Formula  Symmetry  Case  Theory  Result
Zr3NiPtCuAl3  P-6  -  r²SCAN  convex hull distance ΔE_hull 0.0 meV per atom; crystal binding energy relative to isolated atoms 5.45 eV atom⁻¹; DOS(EF) 0.40 per eV per atom; unenhanced Sommerfeld coefficient γ 8.55 mJ/(mol K²); density 7.43 g/cm3; formation energy with SOC -0.780 eV atom⁻¹
Mo2 V1  C2/m, #12  -  PBEsol+DMFT at 600 K with a fixed double counting  minimum of the magnetic-ion character at the VBM and at the CBM (DMFT, 0 if gapless or if the gap is set by a wide band) 0.00 %; electronic heat capacity coefficient by DMFT 4.5 mJ/(mol K²)
Ni2 Pd1 Y2  Immm, #71  -  r²SCAN  convex hull distance ΔE_hull 68 meV per atom; crystal binding energy relative to isolated atoms 4.85 eV atom⁻¹; DOS(EF) 0.81 per eV per atom; unenhanced Sommerfeld coefficient γ 9.55 mJ/(mol K²); density 7.26 g/cm3
Pt1 Sc1 Y1 Zn1  F4̄3m, #216  -  r²SCAN  convex hull distance ΔE_hull 72 meV per atom; crystal binding energy relative to isolated atoms 4.66 eV atom⁻¹; DOS(EF) 0.49 per eV per atom; unenhanced Sommerfeld coefficient γ 4.64 mJ/(mol K²); density 8.24 g/cm3; formation energy with SOC -0.828 eV atom⁻¹
ordered Zr₀.₅Ti₀.₅C  R3̄m, #166  -  r²SCAN  convex hull distance ΔE_hull 64 meV per atom; crystal binding energy relative to isolated atoms 7.33 eV atom⁻¹; DOS(EF) 0.13 per eV per atom; unenhanced Sommerfeld coefficient γ 0.62 mJ/(mol K²); density 5.83 g/cm3
L21 LuCu₂In  -  -  r²SCAN  convex hull distance ΔE_hull 39 meV per atom; crystal binding energy relative to isolated atoms 3.98 eV atom⁻¹; DOS(EF) 0.33 per eV per atom; unenhanced Sommerfeld coefficient γ 3.08 mJ/(mol K²); density 10.12 g/cm3
vanadium digermanide (VGe₂)  P6₂22, #180  +3.6% biaxial (112̄0) strain at constant perpendicular cell length  PBEsol+DMFT  γel 9.396 mJ/(mol K²)
Ba6Au2NS  P21/c  -  r2SCAN+rVV10  convex hull distance ΔE_hull 70 meV per atom; crystal binding energy relative to isolated atoms 3.81 eV atom⁻¹; DOS(EF) 0.71 per eV per atom; unenhanced Sommerfeld coefficient γ 16.8 mJ/(mol K²); density 6.04 g/cm3; formation energy with SOC -0.926 eV atom⁻¹
Mg2CuSi2  C2/m  -  r²SCAN  convex hull distance ΔE_hull 57 meV per atom; crystal binding energy relative to isolated atoms 3.45 eV atom⁻¹; DOS(EF) 0.23 per eV per atom; unenhanced Sommerfeld coefficient γ 2.75 mJ/(mol K²); density 3.39 g/cm3
Ba2Pt4BiSb3  P-4m2  -  r2SCAN+rVV10  convex hull distance ΔE_hull 14 meV per atom; crystal binding energy relative to isolated atoms 4.82 eV atom⁻¹; DOS(EF) 0.47 per eV per atom; unenhanced Sommerfeld coefficient γ 11.1 mJ/(mol K²); density 11.07 g/cm3; formation energy with SOC -0.793 eV atom⁻¹
Co1 Ge2 Ru1 Y1  I4̄m2, #119  -  PBEsol+DMFT  γel 5.645 mJ/(mol K²)
ordered BeTe₀.₅Se₀.₅  P4̄m2, #115  -  r²SCAN  phonon entropy Sph(50 K) 4.4 J/(mol K); phonon entropy Sph(100 K) 14.8 J/(mol K); phonon entropy Sph(200 K) 33.2 J/(mol K); phonon entropy Sph(298 K) 48.2 J/(mol K); phonon entropy Sph(600 K) 79.4 J/(mol K); phonon entropy Sph(1000 K) 104.0 J/(mol K)
Sc3 Te2  Pnma, #62  -  r²SCAN  convex hull distance ΔE_hull 2 meV per atom; crystal binding energy relative to isolated atoms 4.41 eV atom⁻¹; DOS(EF) 0.42 per eV per atom; unenhanced Sommerfeld coefficient γ 5.00 mJ/(mol K²); density 5.43 g/cm3; formation energy with SOC -1.080 eV atom⁻¹
MoNiAg2Al6  Amm2  -  PBEsol+DMFT  γel 6.59 mJ/(mol K²)
Cl9 Cr2 Mn1 Rb3  P3̄m1, #164  -  r2SCAN+U+rVV10  convex hull distance ΔE_hull 11 meV per atom; DOS(EF) 0.09 per eV per atom; unenhanced Sommerfeld coefficient γ 3.3 mJ/(mol K²); density 3.29 g/cm3
Au2 Mn1 Sn1  P4/mmm, #123  -  r²SCAN  convex hull distance ΔE_hull 98 meV per atom; crystal binding energy relative to isolated atoms 3.48 eV atom⁻¹; DOS(EF) 0.29 per eV per atom; unenhanced Sommerfeld coefficient γ 2.76 mJ/(mol K²); density 12.48 g/cm3; formation energy with SOC -0.147 eV atom⁻¹